CoFe [P3̄m1, No. 164]
functional: DFT-PBEsol
volume of the unit cell: 131.3 Å³
number of formula units Z: 6
volume per atom: 10.94 Å³

ordered Sr₀.₈₁₂₅Ca₀.₁₈₇₅ [Amm2, No. 38]
functional: DFT-r2SCAN
volume of the unit cell (32 atoms): 1734 Å³

KYSe₂ [R3m, No. 160]
functional: PET-OMAD-S (machine-learned potential)
volume of the unit cell (hexagonal axes, 12 atoms): 340.0 Å³

Mn8V3FeAl4 [Pm-3m]
functional: DFT-r2SCAN
remark: doubtful
volume of the unit cell (Z = 1): 217.3 Å³

Fe3As [Pm-3n]
functional: MACE-MPA-0 (machine-learned potential)
volume of the unit cell: 97.20 Å³
number of atoms in the cell: 8
volume per atom: 12.15 Å³

rock-salt columbium carbide
functional: optB86b-vdW
volume of the unit cell (8 atoms): 89.43 Å³

Nb₃W₃C₅ [Cm, No. 8]
functional: SevenNet-l3i5 (machine-learned potential)
volume of the unit cell (22 atoms): 258.9 Å³
volume per atom: 11.77 Å³

Ti₈Re₂Os₇Si₂ [I4/mmm, No. 139]
functional: DFT-r2SCAN
volume of the unit cell: 546.8 Å³
number of formula units Z: 2

potassium iodide (KI) [Fm3̄m, No. 225]
functional: PET-MAD-S 1.6 (machine-learned potential)
volume of the unit cell: 354.5 Å³
number of formula units Z: 4

Sc₃CuAu₂Al₃ [P6̄2m, No. 189]
functional: DFT-r2SCAN
volume of the unit cell (9 atoms): 159.2 Å³

Lu₄HfZrN₆ [C2/m, No. 12]
functional: DFT-PBEsol
volume of the unit cell: 297.9 Å³
number of formula units Z: 2

GdCo₄B [P6/mmm, No. 191]
functional: PBE+U
volume of the unit cell: 150.2 Å³
number of atoms in the cell: 12

MgCd₂Te₂S [Imm2, No. 44]
functional: DFT-r2SCAN
volume of the unit cell: 369.1 Å³
number of atoms in the cell: 12

8H-SiC [P63mc]
functional: GFN1-xTB (tight binding)
volume of the unit cell: 180.5 Å³
number of formula units Z: 8

MgAl₂Se₄ [I4̄, No. 82]
functional: DFT-HSE06
volume of the unit cell (14 atoms): 357.8 Å³
volume per atom: 25.55 Å³

Mn₄Co₃Ni [P4/mmm, No. 123]
functional: DFT-PBEsol
volume of the unit cell (Z = 1): 90.32 Å³

ordered AlAs₀.₁₂₅P₀.₃₇₅Sb₀.₅ [R3m, No. 160]
functional: CHGNet 0.3.0 (machine-learned potential)
volume of the unit cell (hexagonal axes): 1196 Å³
number of atoms in the cell: 48

Ti2CN [I41/amd]
functional: DFT-PBEsol
volume of the unit cell (Z = 4): 153.2 Å³

Ag16CdGa8Al7Te32 [I-4]
functional: r²SCAN+rVV10
volume of the unit cell (128 atoms): 3892 Å³
volume per atom: 30.41 Å³

Nb3Br8 [R-3m]
functional: r²SCAN0
volume of the unit cell (hexagonal axes, Z = 6): 1780 Å³

Ca₃Mg₂Cu₂As₄ [P3̄m1, No. 164]
functional: PET-OMat-S (machine-learned potential)
volume of the unit cell (11 atoms): 238.5 Å³
volume per atom: 21.68 Å³

CsMnSn₃O₈ [P1, No. 1]
functional: r²SCAN+U
volume of the unit cell (13 atoms): 177.6 Å³
volume per atom: 13.66 Å³

zinc-blende gallium monophosphide
functional: DFT-PBE
volume of the unit cell: 166.9 Å³
number of atoms in the cell: 8

ZrCuP [Pnma, No. 62]
functional: DFT-PBEsol
volume of the unit cell: 174.0 Å³
number of formula units Z: 4

Ti₆PtGa [Pm3̄, No. 200]
functional: DFT-r2SCAN
volume of the unit cell (Z = 1): 128.0 Å³
volume per atom: 16.00 Å³

ZnCu₂SiTe₃S [Pc, No. 7]
functional: MACE-MPA-0 (machine-learned potential)
volume of the unit cell (Z = 2): 403.2 Å³

CuNb₂HS₄ [Pmma, No. 51]
functional: DFT-r2SCAN
volume of the unit cell: 287.4 Å³
number of formula units Z: 2

iron(II) metasilicate (FeSiO₃) [Pbca, No. 61]
functional: RPBE
volume of the unit cell (Z = 16): 1019 Å³

Na₂CeYSe₄ [C2/m, No. 12]
functional: MACE-MPA-0 (machine-learned potential)
volume of the unit cell: 436.7 Å³
number of formula units Z: 2

Cr₂VO₇ [P1, No. 1]
functional: r²SCAN+U
volume of the unit cell: 129.7 Å³
number of atoms in the cell: 10

Sc₂GaN₃ [Immm, No. 71]
functional: DFT-PBEsol
volume of the unit cell (12 atoms): 128.1 Å³

zirconium(II) iodide (ZrI₂) [R3̄, No. 148]
functional: r²SCAN+rVV10
volume of the unit cell (hexagonal axes, 54 atoms): 1841 Å³